Within HSE06 hybrid DFT, Ag2CdSiSe4 (space group I-42m) is found to have a computed E_gap of 1.4 eV.
AuP (space group Imma, orthorhombic) was studied in HSE06 hybrid DFT, where its computed E_gap equals 1.1 eV.
Within HSE06 hybrid DFT, kieserite-type NiSeO4·H2O is found to have a computed E_gap of 5.1 eV.
F2Mn3O4 (space group P2_1/c, monoclinic) was studied in HSE06 hybrid DFT, where its computed E_gap equals 1.7 eV.
SnV3O9 (space group Cc) was studied in HSE06 hybrid DFT, where its computed E_gap equals 1.8 eV.
the (100) InTa4 surface (space group C2/m, monoclinic) (film thickness 6.8 Å) was studied in r2SCAN+SOC, where its computed E_gap equals 0.0 eV.
BrLaPd (space group P-3m1, trigonal) was studied in r2SCAN+rVV10, where its computed E_gap equals 0.9 eV.
Ag3Br7Re (space group Cm, monoclinic) was studied in HSE06 hybrid DFT, where its computed E_gap equals 2.3 eV.
Within PBEsol+DMFT, MgCoGa (space group I4mm) is found to have a computed E_gap of 0.0 eV.
kyanite (Al2O5Si) was studied in GW (G₀W₀@r2SCAN), where its computed E_gap equals 9.3 eV. Experimentally, Al2O5Si (P-1) has a band gap of 9.4 eV (kyanite, 300 K, normal-incidence specular reflectance).
C16H14N2OS (space group P2_1, monoclinic) was studied in HSE06 hybrid DFT, where its computed E_gap equals 2.6 eV.
aragonite CCaO3 was studied in HSEsol, where its computed E_gap equals 6.2 eV.